According to r2SCAN, Cs4CrSe3S (#8) (remark: another spin order may be lower) has a net moment of 2.00 μB/formula unit.
At the PBE level, Y2Os (#140) shows a net moment of 0.00 μB/formula unit.
At the r2SCAN+U+rVV10 level, Cr4O5F2 (#20) shows a magnetic moment of 0.00 μB per formula unit.
At the r2SCAN+rVV10 level, BaAs2 (Pc) shows a total spin moment of 0.00 μB/formula unit.
At the r2SCAN level, Cu8Sn3RuSe4S8 (#8) shows a total spin moment of 0.00 μB per formula unit.
According to r2SCAN+rVV10, Ta3Ir3Bi2 (#160) has a net magnetic moment of 0.00 μB per formula unit.
At the r2SCAN level, BaPtZn (P4/nmm) shows a net moment per formula unit of 0.00 μB.
According to r2SCAN, Sr2SiO4 (#164) has a total magnetic moment per formula unit of 0.00 μB.